formula; symmetry; method; wavelength (dip in reflectance) [nm]; reflectance (dip in reflectance) [%]
Ta6Cu8Be15; Fm-3m; DFT-r2SCAN; 470; 49
intermetallic LaAu4GaAl8; I4/mmm; DFT-r2SCAN; 610; 41
Ac3SnN (actinium tin nitride); Pm-3m; r2SCAN+rVV10; 390; 39
intermetallic SrCa2Ag3; P4/mmm; DFT-r2SCAN; 670; 50
intermetallic Sc2AgAl3; P-6m2; DFT-r2SCAN; 440; 38
ScPtP (scandium platinum phosphide); P-6m2; DFT-r2SCAN; 610; 38
SrSnSb2 (strontium tin antimonide); I4/mcm; r2SCAN+rVV10; 440; 45
SrCo3Ga2; P6/mmm; DFT-r2SCAN; 440; 38
intermetallic PrZn2Al2; I4/mmm; DFT-r2SCAN; 530; 55
Nb4SnGeB2; P-6m2; DFT-r2SCAN; 610; 44
intermetallic NdGa6; P4/nbm; DFT-r2SCAN; 480; 62
CaAuZn2Si (calcium gold zinc silicide); I4mm; DFT-r2SCAN; 710; 42
intermetallic Mg3Ni2; R-3; DFT-r2SCAN; 510; 53
LaRh2GeSb; P4/nmm; DFT-r2SCAN; 540; 40
intermetallic LaNiPdAl; P-3m1; DFT-r2SCAN; 470; 42
Mg3ZrAg4; P4/mmm; DFT-r2SCAN; 610; 55
MgCuAu6; P4/mmm; DFT-r2SCAN; 510; 44
PdSn4Se3; Pm; r2SCAN+rVV10; 460; 51
KV3Sb5 (potassium vanadium antimonide); P6/mmm; r2SCAN+rVV10; 480; 39
intermetallic Y2IrCu; Fm-3m; DFT-r2SCAN; 560; 36
Y4RhTe2Se; P2/m; r2SCAN+rVV10; 710; 23
Sr4Nb3O10; I4/mmm; DFT-r2SCAN; 540; 2
intermetallic Mg14ZrNi; P-6m2; DFT-r2SCAN; 460; 70
intermetallic Hf2MnPd; P4/mmm; DFT-r2SCAN; 490; 47